Calculations on Al2MgTe2Se2 in C2 with r2SCAN+rVV10 and r2SCAN yield an electron Frohlich coupling of 0.593, an electron polaron binding of 23 meV, an electron polaron mass of 0.38 m_e and a mean longitudinal polar phonon of 38 meV.
Calculations on LuYO3 in C2 with r²SCAN yield an electron Frohlich coupling of 1.81, an electron polaron binding of 132 meV, an electron polaron mass of 0.70 m_e, a hole Frohlich coupling of 5.82 and a mean longitudinal polar phonon of 71 meV.
With r²SCAN, we obtain for MgCa3S4 in P4/mmm an electron Frohlich coupling of 3.09, an electron polaron binding of 94 meV, an electron polaron mass of 1.1 m_e, a hole Frohlich coupling of 3.61, a hole polaron binding of 110 meV and a hole polaron mass of 2.0 m_e.
Calculations on double perovskite strontium yttrium tantalate with r²SCAN yield an electron Frohlich coupling of 2.74, an electron polaron binding of 198 meV, an electron polaron mass of 1.5 m_e and a mean longitudinal polar phonon of 70 meV.
Calculations on ordered In0.25Al0.75P in P-43m with r²SCAN yield an electron Frohlich coupling of 0.333, an electron polaron binding of 18 meV, an electron polaron mass of 0.52 m_e, a hole Frohlich coupling of 0.429 and a hole polaron binding of 23 meV.
With r2SCAN+rVV10 and r2SCAN, we obtain for Te3SeO8 in P-1 an electron Frohlich coupling of 3.15, an electron polaron binding of 187 meV, an electron polaron mass of 3.4 m_e, a hole Frohlich coupling of 3.92, a hole polaron binding of 238 meV and a hole polaron mass of 6.6 m_e.
With r²SCAN, we obtain for NiYSb in F-43m an electron Frohlich coupling of 0.210, an electron polaron binding of 5.3 meV, a hole Frohlich coupling of 0.125, a hole polaron binding of 3.1 meV, a hole polaron mass of 0.34 m_e and a mean longitudinal polar phonon of 25 meV.
Calculations on ZrYF7 in P21 with r²SCAN yield an electron Frohlich coupling of 9.72, a hole Frohlich coupling of 23.8 and a mean longitudinal polar phonon of 54 meV.